DFT results

| Formula | Space group | Theory | Strongest infrared line wavenumber [cm^-1] | Maximum IR mode intensity [km/mol] | IR intensity summed over all modes [km/mol] | ω_LO,max [cm^-1] |
|---|---|---|---|---|---|---|
| rhombohedral K3AuSe2 | R-3c, no. 167 | r2SCAN+rVV10 and r2SCAN | 140 | 166 | 503 | 252 |
| trigonal Mo2SeS3 | P3m1, no. 156 | r2SCAN+rVV10 and r2SCAN | 357 | 48.0 | 115 | 467 |
| monoclinic Ni(SeO3)2 | P2_1/c, no. 14 | r2SCAN+U | 620 | 1958 | 6961 | 803 |
| orthorhombic SrWON2 | Pca2_1, no. 29 | r²SCAN | 772 | 1704 | 10233 | 1032 |
| Zr2Ni2InBi | I-42d | r²SCAN | 218 | 1027 | 1832 | 244 |
| monoclinic C7H7ClCoN2O4 | C2/c, no. 15 | r2SCAN+rVV10 and HSE06 | 1629 | 2658 | 6285 | 3273 |
| scheelite-type YVO4 | I41/a | r²SCAN | 749 | 3279 | 6437 | 920 |
| orthorhombic ZnIn2O4 | Pnma, no. 62 | r²SCAN | 363 | 928 | 4127 | 732 |